At the optB88-vdW level, LaCo3Pb2 in No. 191 (at p = 3 GPa) shows a computed bandgap energy of 0.0 eV. At the RPBE level, Mo2VN3 in No. 164 (at p = 1.5 GPa) shows an atomic volume of 10 Å^3/atom. At the PBEsol level, TaRuRhAl in No. 99 shows a bulk elastic modulus of 236 GPa. At the PBEsol level, HfNb4C2N3 in R3m shows an atomic volume of 11 Å^3/atom. According to a calculation of effective masses (r2SCAN on HSE06's structure, without spin-orbit coupling), LiCa4B3N6 in No. 229 has a smallest principal effective mass of holes of 0.86 m0, a largest principal effective mass of holes of 0.86 m0, an energy separation to the next band at the valence band maximum of 0.00 eV, a r2SCAN minimum direct CB1–CB2 splitting near the CBM of 0.90 eV and a minimum splitting between the top two valence bands near the VBM of 0.00 eV. According to r2SCAN, LaNi5Si3 in No. 63 has an atomic volume of 14 Å^3/atom. According to r2SCAN, Ca2MgAu3P3 in P63/mmc has a net magnetic moment μ of 0.0 μB per atom. According to r2SCAN+D4, bismuth monobromide (BiBr) in No. 12 has a ρ of 6.75 g/cc and a formation energy ΔEcp relative to the most competing phases of 17 meV atom⁻¹.